First-principles data

With PBEsol with spin–orbit coupling, we obtain for LuAu4 (I4/m) a Drude plasma frequency of 4.9 eV, an rms electron speed at EF of 0.78 ×10⁶ m/s, a Fermi-level density of states g(EF) summed over spin of 0.27 per eV per atom, a λep of 0.22, an electron–phonon transport coupling constant λtr of 0.22 and a λtr-weighted median phonon energy of 9.1 meV.
Calculations on La6As2P3Se (C2/m) with r²SCAN yield a Drude plasma frequency of 2.8 eV, an rms electron speed at EF of 0.64 ×10⁶ m/s, a Fermi-level density of states g(EF) summed over spin of 0.21 per eV per atom, a λep of 0.17, an electron–phonon transport coupling constant λtr of 0.20 and a λtr-weighted median phonon energy of 18 meV.
Calculations on TiTe4 (P4/mcc) with PBEsol with spin–orbit coupling yield a Drude plasma frequency of 1.9 eV, an rms electron speed at EF of 0.39 ×10⁶ m/s, an ω_log of 9.3 meV, an Allen–Dynes root-mean-square phonon frequency ω2 of 15 meV, a λ⟨ω²⟩ of 51 meV² and a phonon energy ħω where cumulative λ(ω) reaches λ/2 of 11 meV.
With PBEsol with spin–orbit coupling, we obtain for Y2Au (Pnma) a Drude plasma frequency of 2.2 eV, an rms electron speed at EF of 0.23 ×10⁶ m/s, a Fermi-level density of states g(EF) summed over spin of 0.94 per eV per atom, a λep of 0.45, an electron–phonon transport coupling constant λtr of 0.45 and a λtr-weighted median phonon energy of 11 meV.
Calculations on Ca2Pt3Zn (R-3m) with PBEsol with spin–orbit coupling yield a Drude plasma frequency of 3.5 eV, an rms electron speed at EF of 0.52 ×10⁶ m/s, a Fermi-level density of states g(EF) summed over spin of 0.31 per eV per atom, a λep of 0.19, an electron–phonon transport coupling constant λtr of 0.20 and a λtr-weighted median phonon energy of 12 meV.
With PBEsol with spin–orbit coupling, we obtain for orthorhombic tungsten diphosphide a plasma energy ħω_p along a of 2.3 eV, a plasma frequency along the b axis of 1.9 eV and a ħω_p,c of 2.5 eV.
With PBEsol with spin–orbit coupling, we obtain for HfTi2N3 (Immm) a plasma energy ħω_p along a of 7.0 eV, a plasma frequency along the b axis of 7.8 eV and a ħω_p,c of 6.4 eV.
With PBEsol with spin–orbit coupling, we obtain for CuGeAsTe (R3m) a plasma energy ħω_p along a of 2.8 eV and a ħω_p,c of 2.5 eV.
With r²SCAN, we obtain for Mg2Cu (Fddd) a Drude plasma frequency of 5.7 eV, an rms electron speed at EF of 0.90 ×10⁶ m/s, an ω_log of 18 meV, an Allen–Dynes root-mean-square phonon frequency ω2 of 23 meV, a λ⟨ω²⟩ of 98 meV² and a phonon energy ħω where cumulative λ(ω) reaches λ/2 of 19 meV.
Calculations on Zr3Cu4Si2 (P-62m) with r²SCAN yield a Drude plasma frequency of 2.1 eV, an rms electron speed at EF of 0.25 ×10⁶ m/s, an ω_log of 20 meV, an Allen–Dynes root-mean-square phonon frequency ω2 of 24 meV, a λ⟨ω²⟩ of 190 meV² and a phonon energy ħω where cumulative λ(ω) reaches λ/2 of 19 meV.
Calculations on Pd3Cu2Ag (P4/mmm) with r²SCAN yield a Drude plasma frequency of 6.1 eV, an rms electron speed at EF of 0.67 ×10⁶ m/s, an ω_log of 9.6 meV, an Allen–Dynes root-mean-square phonon frequency ω2 of 14 meV, a λ⟨ω²⟩ of 32 meV² and a phonon energy ħω where cumulative λ(ω) reaches λ/2 of 12 meV.
With PBEsol with spin–orbit coupling, we obtain for Y2Au3GaAl4 (P-4m2) a Drude plasma frequency of 4.7 eV, an rms electron speed at EF of 0.66 ×10⁶ m/s, a Fermi-level density of states g(EF) summed over spin of 0.37 per eV per atom, a λep of 0.42, an electron–phonon transport coupling constant λtr of 0.42 and a λtr-weighted median phonon energy of 11 meV.